At the r2SCAN+rVV10 level, amorphous Al65Si35 oxynitride with 25% N (remark: a learned potential made the glass) shows a high-frequency dielectric constant of 3.00 and a static dielectric constant of 7.96.

At the CCSD(T) embedded in RPA+ level, Sn diffusing interstitially in diamond-cubic C (+2 charge state) (remark: r2SCAN's barrier changed by -0.55 eV from the smaller supercell to the larger, so it may not be converged in the cell's size; In r2SCAN a form with the displaced host atom further from the guest, or the host further rearranged, lies up to 0.5 eV below the lowest compact form; In earlier runs, with structures that HSE06 relaxed itself, its barrier was 4.29 eV, so r2SCAN's may not suit this or the later methods; HSE06's own value at that k-point differs by 0.38 eV from that with the cell's usual sampling, so the defect's levels disperse or its state differs) shows a migration barrier in all three dimensions of 3.98 eV.

At the derived from AMSET without the carriers' screening of phonons (r2SCAN's bands fitted to HSE06's, with spin-orbit coupling), and from the phonons' Boltzmann equation (r2SCAN) level, strontium platinum arsenide (SrPt₂As₂) (space group Pbcn) (temperature: 300) shows a peak n-type ZT at 600 K with the lattice thermal conductivity scaled from 300 K of 0.38.

At the r2SCAN meta-GGA level, strontium rhodium germanide (Sr₂Rh₂Ge) (space group Fdd2) shows an avg. Im ε_inter for λ from 800 to 2500 nm of 26.

At the r2SCAN meta-GGA level, the (110) facet of magnesium molybdenum nitride (Mg₃MoN₄) (space group Pmn2₁) (outermost layer Mg, subsurface N and Mg) shows an energy of filled surface states above the top of the valence band of 0.11 eV and a direction-averaged surface stress (tensile positive) of -0.5 N/m.

According to r2SCAN+U, CoAsO₄ (space group I4₁md) (at 600 kelvin) has an a-axis lattice thermal conductivity of a single 100 nm grain of 8.8 W/(m·K), a lattice thermal conductivity along the b axis within a single 100 nm grain of 8.8 W/(m·K) and a lattice thermal conductivity along the c axis within a single 100 nm grain of 16 W/(m·K).

According to r2SCAN+U, a random alloy of Ni0.75Ca0.25Nb2O6 (space group Pbcn) has a mean separation between nearest-neighbor nickel and oxygen atoms of 2.09 Å and a mean separation between nearest-neighbor calcium and oxygen atoms of 2.28 Å.

At the r2SCAN + SOC level, conduction electrons in lithium niobium oxide (Li₂Nb₄O₁₁) (space group C2/c) shows a maximum power factor per unit relaxation time (PF/τ) at 300 K of 15 ×10¹⁰ W/(m K² s) and a maximum power factor per unit relaxation time (PF/τ) at 600 K of 20 ×10¹⁰ W/(m K² s).

According to r2SCAN+rVV10, silver indium selenide (AgInSe₂) (space group Pna2₁) has an incompressibility of 53 GPa. In the lab, AgInSe2 (chalcopyrite, I-42d) shows a bulk modulus of 42 GPa.

At the r2SCAN meta-GGA level, Fe₅PdPt₆ intermetallic (space group Cmmm) shows a N(E_F) including spin-orbit coupling of 0.55 per eV per atom.

At the r2SCAN meta-GGA level, Y₆ZnSi₂S₁₄ (space group P3) shows a ΔH_f of -1.85 eV atom⁻¹.

At the r2SCAN meta-GGA level, YHf₂Ga₉ intermetallic (space group P4/mmm) shows an unscreened Drude plasma energy of 6.05 eV, a minimum Drude plasma frequency over polarization directions of 5.99 eV, a lowest plasmon energy of 14.58 eV, a Q_LSP (−ε′/ε″) at 633 nm of 0.23, a solar absorptance α_s (opaque) of 29 % and a light transmittance τ_v of a 10 nm layer of 17 %.

At the DD-PBE0 level, Zr₃GeO₈ (space group I-42m) shows a theoretical largest gap near E_F of 5.897 eV and a theoretical energy gap between occupied and unoccupied states of 5.897 eV.

According to r2SCAN+rVV10, C20H24N4O8 (space group P-1) has an E_hull of 167 meV atom⁻¹, a cohesive energy (E_coh) of 4.88 eV atom⁻¹ and a D_calc of 1.50 g/cc.

According to HSE06 hybrid DFT, NbSeO₅ (space group P1) has an optical permittivity ε_opt of 3.89, a refractive index n of 1.97, a birefringence Δn of 0.314, a reflectivity below the band gap of 0.107 and an α_e of 11.1 Å³ per formula unit.

According to PBE0, CsCl2 (space group C2/m) has a wavenumber of the lowest-lying optical phonon at the Brillouin zone centre (negative if imaginary) of 22.69 1/cm.

At the r2SCAN+rVV10 level, yttrium gallium telluride (Y₅GaTe₄) (space group I4/m) shows a C16 of 17.8 GPa.

At the r2SCAN meta-GGA level, Ru₂TiSn intermetallic (space group P4/mmm) shows a Ru-site V_zz of -2.60 ×10²¹ V/m², an electric field gradient asymmetry η at the ruthenium nucleus of 0.91, a Ru quadrupolar coupling constant C_Q (absolute value) of 29.0 MHz, a highest pure quadrupole resonance frequency of ruthenium of 7.77 MHz, a Ti-site V_zz of -2.13 ×10²¹ V/m² and an electric field gradient asymmetry η at the titanium nucleus of 0.00.

According to r2SCAN+U, Ba2ZnMoO6 (space group Fm-3m) has a rigidity modulus of 63 GPa and a Young's modulus (Y) of 164 GPa.

At the r2SCAN meta-GGA level, Ga3P2As (space group I-4m2) (-1% biaxial strain in the (001) plane) shows a theoretical electronic band gap of 1.65 eV.

At the r2SCAN+rVV10 level, barium lead tin telluride (BaPb₂Sn₃Te₆) (space group C2/m) shows an average volume per atom of 34.6 Å^3/atom.

According to r2SCAN+U, Co(SO₄)₂ (space group P1) has a magnetization M of 0.21 μ_B/atom.

At the r2SCAN meta-GGA level, Sc₃Zr₂PbB₈Bi (space group P3m1) shows an average volume per atom of 13.5 Å^3/atom.

According to DFT-LDA, CaMg₂Bi₂ intermetallic (space group P-3m1) ((0001) plane strained biaxially by -1.5%) has a theoretical electronic band gap of 0.82 eV.